{"compound": "BaPtTeS6", "space_group": "P312, #149", "method": "MS0", "volume of the unit cell (Z = 1) [Å³]": 239.3}
{"compound": "intermetallic HfPd4Al3", "space_group": "R-3m, #166", "method": "r2SCAN-L", "unit-cell volume (hexagonal axes) [Å³]": 369.8, "number of atoms in the cell": 24}
{"compound": "lutetium iron antimonide (Lu3FeSb)", "space_group": "Pm-3m, #221", "method": "optB88-vdW", "volume of the unit cell [Å³]": 124.4, "number of atoms in the cell": 5}
{"compound": "Li2CdSiS4", "space_group": "I-4, #82", "method": "HSE06", "conventional cell volume [Å³]": 334.6, "number of formula units Z": 2}
{"compound": "MoP4", "space_group": "C2/c", "method": "PBEsol", "volume of the conventional unit cell [Å³]": 318.4, "number of formula units Z": 4, "volume per atom [Å³]": 15.92}
{"compound": "In2Ga2PAs3", "space_group": "R3m, #160", "method": "LDA", "cell volume V (hexagonal axes, 24 atoms) [Å³]": 581.8, "volume per atom [Å³]": 24.24}
{"compound": "Cs2Pt(CO3)2", "space_group": "C2/m, #12", "method": "r2SCAN", "conventional cell volume [Å³]": 390.9, "number of formula units Z": 2}
{"compound": "CuAl2SbO6", "space_group": "P1, #1", "method": "r2SCAN+rVV10", "unit cell volume [Å³]": 817.6, "number of atoms in the cell": 80}
{"compound": "thallium actinium iodide (TlAc4I5)", "space_group": "C2/m, #12", "method": "r2SCAN+rVV10", "unit-cell volume (20 atoms) [Å³]": 874.4}
{"compound": "intermetallic TiAu4Al3", "space_group": "P4/mmm, #123", "method": "HSEsol", "unit cell volume [Å³]": 127.2, "number of atoms in the cell": 8}
{"compound": "Cu2ZnSiPo4", "space_group": "I-4", "method": "HSEsol", "volume of the unit cell (Z = 2) [Å³]": 463.2}
{"compound": "HfZrTi2VN5", "space_group": "Imm2, #44", "method": "SevenNet-l3i5 (machine-learned potential)", "unit cell volume [Å³]": 209.8, "number of formula units Z": 2}
{"compound": "InBPAs", "space_group": "R3m", "method": "PBE", "unit cell volume (hexagonal axes, 12 atoms) [Å³]": 235.6, "volume per atom [Å³]": 19.64}
{"compound": "intermetallic Zr2Pd2InBi", "space_group": "I-42d, #122", "method": "r2SCAN", "unit-cell volume [Å³]": 529.4, "number of formula units Z": 4}
{"compound": "Ca4MgTe5", "space_group": "R-3m", "method": "PBEsol", "unit-cell volume (hexagonal axes, Z = 3) [Å³]": 900.9, "volume per atom [Å³]": 30.03}
{"compound": "thallium mercury tin selenide (Tl2HgSnSe4)", "space_group": "I-42m, #121", "method": "r2SCAN", "volume of the unit cell (Z = 2) [Å³]": 463.8, "volume per atom [Å³]": 28.99}
{"compound": "Sc3Al2C2O2N", "space_group": "R-3m, #166", "method": "r2SCAN", "unit cell volume (hexagonal axes, Z = 3) [Å³]": 347.4, "volume per atom [Å³]": 11.58}
{"compound": "Al3GaP2Sb2", "space_group": "Pm, #6", "method": "PET-MAD-S 1.6 (machine-learned potential)", "unit cell volume [Å³]": 196.5, "number of formula units Z": 1, "volume per atom [Å³]": 24.57}
{"compound": "Rb", "space_group": "Im-3m", "method": "rev-vdW-DF2", "unit-cell volume [Å³]": 171.3, "number of atoms in the cell": 2, "volume per atom [Å³]": 85.65}
{"compound": "LuCd4O(BO3)3", "space_group": "Cm, #8", "method": "r2SCAN", "unit cell volume (Z = 2) [Å³]": 422.6}
{"compound": "V3AsP", "space_group": "P4/m, #83", "method": "PBE", "volume of the conventional unit cell [Å³]": 277.0, "number of atoms in the cell": 20}
{"compound": "intermetallic ZrNi3Ga2", "space_group": "P63/mmc, #194", "method": "r2SCAN", "cell volume [Å³]": 162.7, "number of formula units Z": 2}
{"compound": "lanthanum copper zinc antimonide (La16Cu15ZnSb32)", "space_group": "I-42m, #121", "method": "r2SCAN", "volume of the conventional unit cell (128 atoms) [Å³]": 3227, "volume per atom [Å³]": 25.21}
{"compound": "CaYNiH5", "space_group": "I4mm", "method": "r2SCAN", "conventional cell volume [Å³]": 158.2, "number of atoms in the cell": 16, "volume per atom [Å³]": 9.890}